* Sc2CrGa3 (#194): r²SCAN reflectance at a wavelength of 450 nm 50 %, reflectance at a wavelength of 550 nm 49 %, reflectance at a wavelength of 633 nm 53 %, reflectance at a wavelength of 650 nm 54 %
* Cu2MgGaS4 (I-42m): r²SCAN reflectance at a wavelength of 450 nm 16 %, reflectance at a wavelength of 550 nm 11 %, reflectance at a wavelength of 633 nm 11 %, reflectance at a wavelength of 650 nm 11 %
* Ti8NiPd3 (#123): r²SCAN reflectance at a wavelength of 450 nm 56 %, reflectance at a wavelength of 550 nm 60 %, reflectance at a wavelength of 633 nm 61 %, reflectance at a wavelength of 650 nm 61 %
* LaYPdZn (#38): r²SCAN reflectance at a wavelength of 450 nm 47 %, reflectance at a wavelength of 550 nm 47 %, reflectance at a wavelength of 633 nm 60 %, reflectance at a wavelength of 650 nm 61 %
* Hf3Zr3IrBi2 (#189): r²SCAN reflectance at a wavelength of 450 nm 47 %, reflectance at a wavelength of 550 nm 54 %, reflectance at a wavelength of 633 nm 55 %, reflectance at a wavelength of 650 nm 55 %
* CeAg2In Heusler compound: r²SCAN reflectance at a wavelength of 450 nm 40 %, reflectance at a wavelength of 550 nm 43 %, reflectance at a wavelength of 633 nm 56 %, reflectance at a wavelength of 650 nm 59 %
* ZrZn4 (#225): r²SCAN reflectance at a wavelength of 450 nm 50 %, reflectance at a wavelength of 550 nm 53 %, reflectance at a wavelength of 633 nm 54 %, reflectance at a wavelength of 650 nm 54 %
* Ca4ZnIn (#15): r²SCAN reflectance at a wavelength of 450 nm 55 %, reflectance at a wavelength of 550 nm 68 %, reflectance at a wavelength of 633 nm 70 %, reflectance at a wavelength of 650 nm 70 %
* Rh2CoAl (P4/mmm): r²SCAN reflectance at a wavelength of 450 nm 60 %, reflectance at a wavelength of 550 nm 54 %, reflectance at a wavelength of 633 nm 55 %, reflectance at a wavelength of 650 nm 55 %
* NiAs-type IrSn (#194): r²SCAN reflectance at a wavelength of 450 nm 50 %, reflectance at a wavelength of 550 nm 54 %, reflectance at a wavelength of 633 nm 59 %, reflectance at a wavelength of 650 nm 59 %
* ThRh2Cd (#123): r²SCAN reflectance at a wavelength of 450 nm 49 %, reflectance at a wavelength of 550 nm 54 %, reflectance at a wavelength of 633 nm 56 %, reflectance at a wavelength of 650 nm 55 %
* Pd2CuAs (#225): r²SCAN reflectance at a wavelength of 450 nm 52 %, reflectance at a wavelength of 550 nm 59 %, reflectance at a wavelength of 633 nm 39 %, reflectance at a wavelength of 650 nm 37 %
* SrP5 (#11): r²SCAN reflectance at a wavelength of 450 nm 31 %, reflectance at a wavelength of 550 nm 29 %, reflectance at a wavelength of 633 nm 26 %, reflectance at a wavelength of 650 nm 26 %
* MnPt2Cu (P4/mmm): r²SCAN reflectance at a wavelength of 450 nm 60 %, reflectance at a wavelength of 550 nm 56 %, reflectance at a wavelength of 633 nm 56 %, reflectance at a wavelength of 650 nm 56 %
* ScTiS (#129): r²SCAN reflectance at a wavelength of 450 nm 40 %, reflectance at a wavelength of 550 nm 39 %, reflectance at a wavelength of 633 nm 39 %, reflectance at a wavelength of 650 nm 40 %
* Sr2Pd4As3P (P-4m2): r²SCAN reflectance at a wavelength of 450 nm 30 %, reflectance at a wavelength of 550 nm 54 %, reflectance at a wavelength of 633 nm 63 %, reflectance at a wavelength of 650 nm 66 %
* LaCu2Zn3 (#191): r²SCAN reflectance at a wavelength of 450 nm 57 %, reflectance at a wavelength of 550 nm 52 %, reflectance at a wavelength of 633 nm 61 %, reflectance at a wavelength of 650 nm 64 %
* Mg5Zn4 (#12): r²SCAN reflectance at a wavelength of 450 nm 83 %, reflectance at a wavelength of 550 nm 80 %, reflectance at a wavelength of 633 nm 77 %, reflectance at a wavelength of 650 nm 77 %
* La3YAl2 (Pmc21): r²SCAN reflectance at a wavelength of 450 nm 59 %, reflectance at a wavelength of 550 nm 59 %, reflectance at a wavelength of 633 nm 61 %, reflectance at a wavelength of 650 nm 61 %
* Nb2W (I4/mmm): r²SCAN reflectance at a wavelength of 450 nm 56 %, reflectance at a wavelength of 550 nm 57 %, reflectance at a wavelength of 633 nm 58 %, reflectance at a wavelength of 650 nm 59 %
* CaAg2P2 (#139): r²SCAN reflectance at a wavelength of 450 nm 43 %, reflectance at a wavelength of 550 nm 43 %, reflectance at a wavelength of 633 nm 39 %, reflectance at a wavelength of 650 nm 39 %
* Sc3Au4Zn2 (#12): r²SCAN reflectance at a wavelength of 450 nm 47 %, reflectance at a wavelength of 550 nm 51 %, reflectance at a wavelength of 633 nm 52 %, reflectance at a wavelength of 650 nm 53 %
* Hf2PdPt5 (Pbam): r²SCAN reflectance at a wavelength of 450 nm 59 %, reflectance at a wavelength of 550 nm 56 %, reflectance at a wavelength of 633 nm 60 %, reflectance at a wavelength of 650 nm 60 %
* Sc5Mg2Hf (#139): r²SCAN reflectance at a wavelength of 450 nm 52 %, reflectance at a wavelength of 550 nm 57 %, reflectance at a wavelength of 633 nm 57 %, reflectance at a wavelength of 650 nm 56 %